compound  symmetry  system  functional  remark  result  expt.
LaHBrF  R-3m  -  r2SCAN+rVV10  -  unsigned quadrupole coupling constant (QCC) of H 0.029 MHz; highest zero-field quadrupole resonance frequency of the H nuclei 0.022 MHz; principal EFG component V_zz at the Br site -0.60 ×10²¹ V/m²; η_Q(Br) 0.00; unsigned quadrupole coupling constant (QCC) of Br 4.44 MHz; highest zero-field quadrupole resonance frequency of the Br nuclei 2.22 MHz  -
C30H22N2O2S4  P-1  -  HSE06 hybrid DFT  -  calculated direct band gap 1.21 eV; calculated energy gap including spin-orbit interaction 1.19 eV  -
HfV2N3  P2/c  -  r2SCAN meta-GGA  -  ρ_calc 8.84 g/cc; decomposition energy (negative if stable) 80 meV atom⁻¹; crystal binding energy relative to isolated atoms 6.47 eV atom⁻¹  -
FeCoSi2  P21  (100) surface  r2SCAN meta-GGA  -  adsorption energy of intact H2 (r²SCAN) -0.69 eV  -
Zr3MoC2N2  P-6m2  -  DFT (PBEsol)  -  lowest q = 0 optical phonon frequency ν_opt (minus sign if imaginary) 114.0 cm^-1; phonon contribution to the basal-plane electrical resistivity at room temperature 37.67 micro-ohm cm; 300 K lattice-scattering resistivity along c 37.19 micro-ohm cm; electron-phonon coupling constant λ 0.294; electronic MFP λ_e (T = 300 K) 8.827 nm  -
BaSrGeS4  P2_1/m  germanium vacancy defect  r2SCAN+rVV10 with HSE06 band edges  By its imaginary polar vibration the perfect crystal would distort at 0 K, and these numbers are for the undistorted form  zero-phonon transition energy for hole capture by the q = -4 defect 2.05 eV; lattice relaxation energy for hole capture by the -4 charge state 0.67 eV; average phonon energy for hole capture in charge state -4 17 meV; lower-bound Huang-Rhys factor for capture of a hole by the defect with charge -4 38.8; classical NMP hole-capture barrier (initial charge state -4) 0.70 eV; luminescence peak if a centre of charge -4 captures a hole radiatively 1.37 eV  -
SnV2O6  P-31m  (10-11) surface, ending in O over O and V  r2SCAN meta-GGA  -  surface energy σ 0.92 J/m^2  -
LiAlB14  Imma  -  r2SCAN + SOC  -  undoped electrical conductivity over relaxation time along the a axis at 900 K 0.0014 ×10¹⁸ per Ω m s; σ_b/τ (undoped, 900 K) 0.0013 ×10¹⁸ per Ω m s; undoped conductivity σ along lattice vector c divided by scattering time τ at 900 K 0.00066 ×10¹⁸ per Ω m s  -
PtZr3S6Se2  R-3m  +1.6% uniaxial strain along [0001], other dimensions held  HSE06 hybrid DFT  -  calculated E_gap 1.11 eV  -
I4/mcm Ta5Ge3(110) deposited on P6_3/mmc Ru(0001)  -  -  r2SCAN+rVV10  -  work of separation (WoS) 5.04 J/m^2; shortest nearest-neighbor distance across the interface 2.41 Å; ΔΦ (Ta5Ge3 relative to Ru) -1.03 eV  -
Cs2KAl3Bi3H3  R3  -  r2SCAN+D3(BJ)  -  E_f -0.37 eV atom⁻¹  -
YbCuSi  P6_3/mmc  -  r2SCAN meta-GGA  -  modulus of elasticity in shear 47.4 GPa; modulus of elasticity in tension 119 GPa; Poisson's ratio ν 0.25; ρ_calc 7.88 g/cc; inverse volume compressibility 73.2 GPa; universal anisotropic index 0.97  -
Pnnm OsAs2(010) deposited on R-3c Al2O3(11-23), coincidence cell 2  -  -  r2SCAN+rVV10 with HSE06 band edges  -  valence band lineup (OsAs2 measured from Al2O3) 2.12 eV; conduction band lineup (OsAs2 measured from Al2O3) -4.82 eV  -
KH2SCl  Pmma  -  r2SCAN+rVV10  -  density of states effective mass of holes 5.1 m0; 300 K effective density of valence-band states N_V 2.9e+20 cm^-3; splitting of the top two valence bands 0.33 eV  -
AgIn2AsTe2  I-4m2  -  r2SCAN meta-GGA  -  Λ at κ_cum/κ_L = 0.5 (r2SCAN phonon BTE, 300 K) 40.7 nm; relative weight of four-phonon processes in the scattering of heat-conducting phonons at room temperature (r2SCAN Boltzmann transport) 25.0 %; lattice thermal conductivity enhancement on isotopic purification at room temperature (r2SCAN) 0.37 %  -
Mn6Co5Pt  Immm  (0 0 1) surface plane, 18.2 Å film  HISS  doubtful: the cells may be in different spin or electronic states, so their differences needn't come from the stated change  net magnetic moment μ 2.68 μB per atom  -
KNaGeO3  Pna2_1  -  r2SCAN meta-GGA  -  electron occupation of the 3p subshell per potassium atom 6.0; centroid of the occupied K 3p PDOS (E_VBM = 0) -11.81 eV; electron occupation of the 4s subshell per germanium atom 0.6; centroid of the occupied Ge 4s PDOS (E_VBM = 0) -6.58 eV; electron occupation of the 4p subshell per germanium atom 1.0; centroid of the occupied Ge 4p PDOS (E_VBM = 0) -3.44 eV  -
non-crystalline Ge35Te29Se36  -  -  r2SCAN+rVV10  a learned potential made the glass  density d 4.84 g/cc  -
Li5TaO5  C2/m  at 300 K  r2SCAN meta-GGA  -  median heat-carrier MFP 17 nm; median speed of heat-carrying phonons 3.5 km/s; thermal-conductivity-weighted median phonon lifetime 4.4 ps  -
Sr2MnGe2OS6  P-421m  -  r2SCAN meta-GGA  -  electron occupation of the 2p subshell per oxygen atom 5.0; centroid of the occupied O 2p PDOS (E_VBM = 0) -4.16 eV; electron occupation of the 3p subshell per sulfur atom 4.9; centroid of the occupied S 3p PDOS (E_VBM = 0) -2.01 eV  -
Ag2CdGeTeSe3  Cm  -  r2SCAN+rVV10  -  average electron effective mass 0.07 m0  -
P-43m Cu3VS4(110) on Pna21 MgSiN2(010)  -  -  r2SCAN+rVV10  -  shortest nearest-neighbor distance across the interface 1.87 Å  -
Ba8Pd2PtIn  P2/m  -  r2SCAN meta-GGA  -  mean atomic volume 48.2 A^3/atom  -
Fe3Ni2  I4/mmm  -  PBEsol, Reuss's bound at 300 K  -  Reuss lower bound on the bulk modulus at room temperature from GGA-PBEsol 189.9 GPa  Fe0.60Ni0.40 (alloy, Fm-3m): bulk modulus = 129 GPa (paramagnetic-state modulus)